Calculated properties

At the r²SCAN level, NaYS2 (space group Fd-3m) shows a cell volume V (64 atoms) of 1443 Å³.
According to r2SCAN+rVV10, beta-AgGaO₂ has a cell volume V of 214.4 Å³ and a number of atoms in the cell of 16.
According to r²SCAN, rhombohedral Al₃GaSb₄ (space group R3m, #160) has a cell volume V (hexagonal axes) of 703.6 Å³ and a number of formula units Z of 3.
According to r²SCAN, tetragonal LiO₄Re (space group I4₁/a, #88) has a cell volume V of 307.7 Å³, a number of formula units Z of 4 and a volume per atom of 12.82 Å³.
According to MACE-MPA-0 (machine-learned potential), tetragonal CuPdPtSn (space group I-4m2, #119) has a cell volume V of 126.1 Å³, a number of atoms in the cell of 8 and a volume per atom of 15.76 Å³.
According to r2SCAN+rVV10, rhombohedral As₃Ga₂In₃P₂ (space group R3m, #160) has a cell volume V (hexagonal axes) of 744.8 Å³ and a number of atoms in the cell of 30.
At the r²SCAN level, In2GaAl3P6 (space group P31m) shows a cell volume V (12 atoms) of 265.2 Å³ and a volume per atom of 22.10 Å³.
At the LDA level, Rb3TaO8 (space group I-42m) shows a cell volume V of 366.5 Å³ and a number of formula units Z of 2.
At the PBEsol level, monoclinic GeSSe (space group Cc, #9) shows a cell volume V (12 atoms) of 303.1 Å³.
At the r²SCAN level, monoclinic F₂FeO₃Ru (space group Cc, #9) shows a cell volume V (28 atoms) of 305.2 Å³.
According to r²SCAN, monoclinic As₃GeV₂ (space group Cm, #8) has a cell volume V (Z = 14) of 1361 Å³.
According to r2SCAN+rVV10, orthorhombic NaO₃PbRb (space group Cmcm, #63) has a cell volume V (Z = 4) of 416.9 Å³ and a volume per atom of 17.37 Å³.